DFT results

Calculations on Co2(PO4)F (P-1, #2) with r²SCAN+U yield a total spin moment of 0.00 μB/formula unit.
Calculations on intermetallic EuV2Al20 (Fd-3m, #227) with r²SCAN yield a net moment per formula unit of 6.60 μB.
Calculations on L12 FePd3 with GGA-PBE yield a total spin moment of 4.32 μB/formula unit.
With r²SCAN, we obtain for intermetallic NaPdTl (Fmmm, #69) a total spin moment per formula unit of 0.00 μB.
Calculations on the yttrium cobalt hydride Y2Co2H7 (C2/m, #12) with r²SCAN yield a magnetic moment of 0.00 μB/formula unit.
Calculations on CrFeNb2O8 (Imm2) with r²SCAN (remark: another spin order may be lower) yield a total spin moment of 2.00 μB/formula unit.
With r²SCAN-L, we obtain for BaCoC2O6 (R-3m) (remark: other calculations of this phase find no net moment) a total magnetic moment of 3.0 μB per formula unit.
Calculations on the cobalt oxide CoO (P63mc, #186) with HSE (remark: not the ground state) yield a total spin moment of 3.0 μB per formula unit.
With r²SCAN, we obtain for Ta5CN4 (P63/mmc, #194) a magnetic moment of 0.00 μB/formula unit.
With GGA-PBEsol, we obtain for the cadmium chromium oxide CdCrO2 (P21/m, #11) (remark: another spin order may be lower) a magnetic moment of 3.47 μB per formula unit.
With r²SCAN, we obtain for Ba3SnRuO7 (I4mm) (remark: the magnetic order is undecided) a magnetic moment per formula unit of 2.09 μB.
Calculations on the scandium hafnium nitride Sc6Hf2N7 (P4332, #212) with r²SCAN yield a total spin moment of 0.00 μB/formula unit.
Calculations on K2Os3O5Cl7 (C2/c, #15) with r²SCAN yield a net moment per formula unit of 0.00 μB.
With GGA-PBE, we obtain for Cr4PtC2P (Ibam, #72) a magnetic moment of 0.00 μB per formula unit.
With r²SCAN, we obtain for SrZn2O3 (P212121) a net magnetic moment of 0.00 μB/formula unit.
With HSE, we obtain for intermetallic NbMnGa (P63/mmc, #194) (remark: another spin order may be lower) a magnetic moment per formula unit of 2.66 μB.